First-principles data

Within r2SCAN, AgTi<sub>2</sub>Hf [P4/mmm] is found to have a distance to the convex hull of 85 meV atom⁻¹, an E<sub>coh</sub> per atom of 4.62 eV/atom, an electronic density of states at the Fermi level N(E<sub>F</sub>) of 0.73 per eV per atom, a Sommerfeld parameter γ from the bare DOS at E<sub>F</sub> of 6.84 mJ/(mol K²), a mass density of 8.54 g cm⁻³ and a formation energy E<sub>f</sub> calculated with spin–orbit coupling (SOC) of 0.022 eV/atom.

Within r2SCAN, Pd<sub>3</sub>IrB<sub>2</sub> [Pm] is found to have a distance to the convex hull of 51 meV atom⁻¹, an E<sub>coh</sub> per atom of 5.54 eV/atom, an electronic density of states at the Fermi level N(E<sub>F</sub>) of 0.24 per eV per atom, a Sommerfeld parameter γ from the bare DOS at E<sub>F</sub> of 3.42 mJ/(mol K²), a mass density of 11.66 g cm⁻³ and a formation energy E<sub>f</sub> calculated with spin–orbit coupling (SOC) of -0.230 eV/atom.

Sc5Zr5Bi6 [Amm2] was studied in r2SCAN, where its distance to the convex hull equals 35 meV atom⁻¹, its E<sub>coh</sub> per atom equals 4.48 eV/atom, its electronic density of states at the Fermi level N(E<sub>F</sub>) equals 0.54 per eV per atom, its Sommerfeld parameter γ from the bare DOS at E<sub>F</sub> equals 20.5 mJ/(mol K²), its mass density equals 8.29 g cm⁻³ and its formation energy E<sub>f</sub> calculated with spin–orbit coupling (SOC) equals -0.548 eV/atom.

Fe<sub>2</sub>HfSiC [Cmcm] was studied in r2SCAN, where its distance to the convex hull equals 176 meV atom⁻¹, its E<sub>coh</sub> per atom equals 5.99 eV/atom, its electronic density of states at the Fermi level N(E<sub>F</sub>) equals 0.33 per eV per atom, its Sommerfeld parameter γ from the bare DOS at E<sub>F</sub> equals 3.95 mJ/(mol K²), its mass density equals 8.92 g cm⁻³ and its formation energy E<sub>f</sub> calculated with spin–orbit coupling (SOC) equals -0.398 eV/atom.

GaAg<sub>2</sub>Mg<sub>3</sub>Y<sub>3</sub> [P-62m] was studied in r2SCAN, where its distance to the convex hull equals 53 meV atom⁻¹, its E<sub>coh</sub> per atom equals 3.24 eV/atom, its electronic density of states at the Fermi level N(E<sub>F</sub>) equals 0.65 per eV per atom, its Sommerfeld parameter γ from the bare DOS at E<sub>F</sub> equals 13.86 mJ/(mol K²) and its mass density equals 4.95 g cm⁻³.

Ru<sub>3</sub>BaO<sub>12</sub> [R3c] was studied in r2SCAN, where its distance to the convex hull equals 123 meV atom⁻¹, its E<sub>coh</sub> per atom equals 4.49 eV/atom, its electronic density of states at the Fermi level N(E<sub>F</sub>) equals 0.75 per eV per atom, its Sommerfeld parameter γ from the bare DOS at E<sub>F</sub> equals 28.5 mJ/(mol K²) and its mass density equals 2.96 g cm⁻³.

Within r2SCAN, In<sub>2</sub>Pt<sub>4</sub>Pd<sub>2</sub>B [I4/mmm] is found to have a distance to the convex hull of 0.0 meV atom⁻¹, an E<sub>coh</sub> per atom of 5.18 eV/atom, an electronic density of states at the Fermi level N(E<sub>F</sub>) of 0.28 per eV per atom, a Sommerfeld parameter γ from the bare DOS at E<sub>F</sub> of 5.94 mJ/(mol K²), a mass density of 14.83 g cm⁻³ and a formation energy E<sub>f</sub> calculated with spin–orbit coupling (SOC) of -0.493 eV/atom.

Within r2SCAN, SnAg<sub>2</sub>Pd<sub>3</sub> [Cmmm] is found to have a distance to the convex hull of 42 meV atom⁻¹, an E<sub>coh</sub> per atom of 3.84 eV/atom, an electronic density of states at the Fermi level N(E<sub>F</sub>) of 0.25 per eV per atom, a Sommerfeld parameter γ from the bare DOS at E<sub>F</sub> of 3.54 mJ/(mol K²), a mass density of 10.96 g cm⁻³ and a formation energy E<sub>f</sub> calculated with spin–orbit coupling (SOC) of -0.288 eV/atom.

Within r2SCAN, Ga<sub>3</sub>Zn<sub>4</sub>Ba<sub>2</sub>Ge [P-4m2] is found to have a distance to the convex hull of 67 meV atom⁻¹, an E<sub>coh</sub> per atom of 2.61 eV/atom, an electronic density of states at the Fermi level N(E<sub>F</sub>) of 0.45 per eV per atom, a Sommerfeld parameter γ from the bare DOS at E<sub>F</sub> of 10.5 mJ/(mol K²) and a mass density of 6.20 g cm⁻³.

Within r2SCAN, Au<sub>2</sub>AgPtBa<sub>6</sub> [R3] is found to have a distance to the convex hull of 36 meV atom⁻¹, an E<sub>coh</sub> per atom of 3.33 eV/atom, an electronic density of states at the Fermi level N(E<sub>F</sub>) of 0.64 per eV per atom, a Sommerfeld parameter γ from the bare DOS at E<sub>F</sub> of 15.0 mJ/(mol K²), a mass density of 5.81 g cm⁻³ and a formation energy E<sub>f</sub> calculated with spin–orbit coupling (SOC) of -0.546 eV/atom.

In2SnSb3 [Cc] was studied in r2SCAN+rVV10, where its distance to the convex hull equals 107 meV atom⁻¹, its E<sub>coh</sub> per atom equals 2.89 eV/atom, its electronic density of states at the Fermi level N(E<sub>F</sub>) equals 0.33 per eV per atom, its Sommerfeld parameter γ from the bare DOS at E<sub>F</sub> equals 4.74 mJ/(mol K²), its mass density equals 5.53 g cm⁻³ and its formation energy E<sub>f</sub> calculated with spin–orbit coupling (SOC) equals -0.032 eV/atom.

Zn<sub>2</sub>Au<sub>2</sub>ZrMg [P-3m1] was studied in r2SCAN, where its distance to the convex hull equals 20 meV atom⁻¹, its E<sub>coh</sub> per atom equals 3.33 eV/atom, its electronic density of states at the Fermi level N(E<sub>F</sub>) equals 0.50 per eV per atom, its Sommerfeld parameter γ from the bare DOS at E<sub>F</sub> equals 7.08 mJ/(mol K²), its mass density equals 10.08 g cm⁻³ and its formation energy E<sub>f</sub> calculated with spin–orbit coupling (SOC) equals -0.491 eV/atom.